DFT results

chromium manganese oxide (Cr₃Mn₅O₁₂) (R-3, No. 148) by PBE+U (remark: another spin order may be lower) → net magnetic moment 29.0 μB/formula unit
barium iron lead oxide (Ba₂FePbO₆) (P4/mmm, No. 123) by HSEsol (remark: another spin order may be lower) → net magnetic moment 3.94 μB/formula unit
Mg3ZnTeSe3 (P3m1) by r2SCAN+rVV10 → net magnetic moment 0.00 μB/formula unit
lithium ytterbium arsenide (LiYbAs) (P-62m, No. 189) by r²SCAN → net magnetic moment 0.00 μB/formula unit
Na2LiBO3 (P21/m) by r²SCAN → net magnetic moment 0.00 μB/formula unit
lithium nickel fluoride (LiNiF₄) (P2₁/c, No. 14) by r²SCAN (remark: the magnetic order is undecided) → net magnetic moment 1.00 μB/formula unit
half-Heusler niobium iron antimonide by optB86b-vdW → net magnetic moment 0.00 μB/formula unit
sodium copper nickel oxide (Na₂CuNiO₄) (P2/m, No. 10) by r2SCAN+U (remark: the magnetic order is undecided) → net magnetic moment 1.00 μB/formula unit
titanium ruthenium oxide (TiRuO₃) (R-3m, No. 166) by PBEsol+U → net magnetic moment 0.00 μB/formula unit
silver tantalum tungsten oxide (AgTaWO₆) (Ima2, No. 46) by r2SCAN+U → net magnetic moment 0.00 μB/formula unit
Mo₂CH (P6₃/mmc, No. 194) by r²SCAN → net magnetic moment 0.00 μB/formula unit
Pa2Ir6B (Fm-3m) by GGA-PBEsol → net magnetic moment 0.00 μB/formula unit
VAl₂O₄F (P3₂, No. 145) by r²SCAN (remark: another spin order may be lower) → net magnetic moment 2.0 μB/formula unit
rubidium calcium fluoride (P4/mmm, No. 123) by HSE → net magnetic moment 0.00 μB/formula unit
Sc-Ti-Pt compound ScTiPt₂ (P4/mmm, No. 123) by r²SCAN → net magnetic moment 0.00 μB/formula unit
strontium copper zinc phosphide (Sr₃CuZnP₃) (R3, No. 146) by r2SCAN+rVV10 → net magnetic moment 0.00 μB/formula unit
B20 chromium monosilicide by r²SCAN → net magnetic moment 0.00 μB/formula unit
NdIrInAl4 (P4/mmm) by r²SCAN (remark: another spin order may be lower) → net magnetic moment 3.18 μB/formula unit
Ir3Al5 (C2/c) by r²SCAN → net magnetic moment 0.00 μB/formula unit
CaAgCl3 (R3c) by r2SCAN+rVV10 → net magnetic moment 0.00 μB/formula unit
lithium magnesium cadmium antimonide (Li₂MgCdSb₂) (I-42d, No. 122) by rev-vdW-DF2 → net magnetic moment 0.00 μB/formula unit
Co2PtMn (Pmmm) by LAK (remark: not the ground state) → net magnetic moment 7.64 μB/formula unit
full-Heusler MnCo₂Sn by SOGGA → net magnetic moment 5.02 μB/formula unit
Co-Pt compound CoPt₂ (Pnma, No. 62) by r²SCAN → net magnetic moment 2.84 μB/formula unit